Calculated properties

crystal & symmetry & theory & result \\
\hline
O4PtSi & #109 & HSE06 hybrid DFT & cell volume (24 atoms) 222.2 Å³ \\
AlCr3O6 & #146 & GGA-PBE & cell volume (hexagonal axes) 285.9 Å³; number of formula units Z 3; volume per atom 9.530 Å³ \\
Al4As5In2P & #6 & PET-MAD-S 1.6 (machine-learned potential) & cell volume (12 atoms) 290.4 Å³ \\
Ca2PdPt2 & #71 & r2SCAN meta-GGA & cell volume 208.5 Å³; number of formula units Z 2 \\